Simulation summary

Calculations on HgMg₃Se₂Te₂ (Cmm2) with PBEsol yield a conventional cell volume (16 atoms) of 480.3 Å³ and a volume per atom of 30.02 Å³.

With HSE06, we obtain for YTaSbO (P4/nmm) a conventional cell volume of 155.9 Å³ and a number of atoms in the cell of 8.

Calculations on In₂N₅Sc₂Y (Imm2) with r2SCAN yield a conventional cell volume (20 atoms) of 252.0 Å³.

With r2SCAN, we obtain for Al₂Mo₃Si₄ (C2) a conventional cell volume of 249.7 Å³, a number of atoms in the cell of 18 and a volume per atom of 13.87 Å³.

With r²SCAN+rVV10, we obtain for ZrNF (zirconium nitride fluoride) (P2₁/c) a conventional cell volume of 150.7 Å³ and a number of atoms in the cell of 12.

Calculations on InPtSi (Pnma) with MACE-MPA-0 (machine-learned potential) yield a conventional cell volume of 216.7 Å³, a number of formula units Z of 4 and a volume per atom of 18.06 Å³.

Calculations on CdPbSSe (C2/m) with SevenNet-0 (machine-learned potential) yield a conventional cell volume of 406.0 Å³ and a number of formula units Z of 4.

Calculations on Ge₃PbSi₂ (C222₁) with PBE yield a conventional cell volume (Z = 4) of 600.8 Å³ and a volume per atom of 25.03 Å³.